Computed values

Mg2Zn3Ga8 (C2/m) by r2SCAN → Re(ε) at 633 nm -17, imaginary relative permittivity (2nk) at 633 nm 45
NdSb (Fm-3m) by r2SCAN+rVV10 → Re(ε) at 633 nm 7.8, imaginary relative permittivity (2nk) at 633 nm 11